Calculated properties

Within SevenNet-l3i5 (machine-learned potential), CIn2O in R-3m is found to have a unit cell volume (hexagonal axes, 12 atoms) of 168.2 Å³.
Within r²SCAN+D3(BJ), WHfS2Se2 in P3m1 is found to have a unit cell volume (6 atoms) of 127.0 Å³.
inverse spinel Mg2SnO4 in Imma was studied in r2SCAN, where its unit cell volume equals 323.1 Å³ and its number of formula units Z equals 4.
Mo3S8Ta in Pmm2 was studied in r²SCAN+D3(BJ), where its unit cell volume equals 218.5 Å³ and its number of atoms in the cell equals 12.
H2O6TiV2 in P21/c was studied in r²SCAN+U, where its unit cell volume (44 atoms) equals 436.9 Å³.
Within r2SCAN, Sr2FeOsO6 in Fm-3m is found to have a unit cell volume of 488.0 Å³ and a number of formula units Z of 4.
Within r2SCAN, O8Ru3Ti in Immm is found to have a unit cell volume (24 atoms) of 252.1 Å³.
Within r2SCAN, Ca2FeMo2NiO12Sr2 in P21/c is found to have a unit cell volume (Z = 2) of 472.8 Å³ and a volume per atom of 11.82 Å³.
Pd in Fm-3m was studied in r2SCAN, where its unit cell volume equals 59.95 Å³ and its number of atoms in the cell equals 4.
Within MACE-MPA-0 (machine-learned potential), In3As2Sb in P3m1 is found to have a unit cell volume of 191.3 Å³, a number of formula units Z of 1 and a volume per atom of 31.88 Å³.
TiTaSi4 in F222 was studied in SevenNet-l3i5 (machine-learned potential), where its unit cell volume (Z = 4) equals 348.2 Å³ and its volume per atom equals 14.51 Å³.
Within SOGGA, In4CN2O in I-42m is found to have a unit cell volume (16 atoms) of 252.5 Å³.
Within r²SCAN+D4, AgCs2LiO4Th in Cm is found to have a unit cell volume (18 atoms) of 340.4 Å³.
Within LAK, Gd2O3 in Ia-3 is found to have a unit cell volume (Z = 16) of 1296 Å³ and a volume per atom of 16.20 Å³.
Ag5SrZn2 in Immm was studied in r2SCAN, where its unit cell volume (Z = 2) equals 322.1 Å³.
Within AM05, Mg2CuAgAl2 in C2/m is found to have a unit cell volume of 201.6 Å³ and a number of formula units Z of 2.
Within optB88-vdW, As2Ga4PSb in I-4 is found to have a unit cell volume of 398.6 Å³ and a number of atoms in the cell of 16.
Within r²SCAN+U, CaTa4O11 in P6322 is found to have a unit cell volume of 411.8 Å³, a number of formula units Z of 2 and a volume per atom of 12.87 Å³.
Pb3Ru4Si in R3 was studied in PET-OMat-S (machine-learned potential), where its unit cell volume (hexagonal axes) equals 433.6 Å³ and its number of formula units Z equals 3.
InK2LiSeTe in I212121 was studied in LDA, where its unit cell volume equals 704.4 Å³ and its number of atoms in the cell equals 24.
Within r2SCAN, B4Ca2Fe4NO in Cmmm is found to have a unit cell volume of 255.5 Å³ and a number of formula units Z of 2.
titanium dioxide-II in Pbcn was studied in SevenNet-0 (machine-learned potential), where its unit cell volume (12 atoms) equals 126.0 Å³.
Zr3SSe2Te3 in P3m1 was studied in rev-vdW-DF2, where its unit cell volume (9 atoms) equals 244.5 Å³.
Within PBE, L12 ScPd3 in Pm-3m is found to have a unit cell volume (Z = 1) of 64.39 Å³.